With vdW-DF-cx, we obtain for NiPtCu6 in Fm-3m a unit cell volume of 378.4 Å³, a number of atoms in the cell of 32 and a volume per atom of 11.82 Å³.
Calculations on SnPbSe₂ in R3̄m with DFT-PBEsol yield a volume of the conventional unit cell (hexagonal axes, Z = 3) of 328.7 Å³.
Calculations on Sn₃Si₅ in P3m1 with GFN1-xTB (tight binding) yield a unit cell volume of 201.6 Å³ and a number of formula units Z of 1.
With GFN1-xTB (tight binding), we obtain for SiSn in Imm2 a cell volume of 325.2 Å³, a number of formula units Z of 6 and a volume per atom of 27.10 Å³.
Calculations on TlPS₂TeSe in P1 with SCAN+rVV10 yield a cell volume V (6 atoms) of 170.0 Å³.
Calculations on RbCuAmS₃ in Cmcm with r²SCAN+rVV10 yield a unit cell volume of 585.6 Å³, a number of atoms in the cell of 24 and a volume per atom of 24.40 Å³.
Calculations on Rb₃InSb₂ in Ibam with DFT-r2SCAN yield a unit cell volume (Z = 4) of 1056 Å³ and a volume per atom of 43.98 Å³.
Calculations on Cd₇BeSeTe₇ in R3m with DFT-r2SCAN yield a volume of the unit cell (hexagonal axes) of 1578 Å³ and a number of atoms in the cell of 48.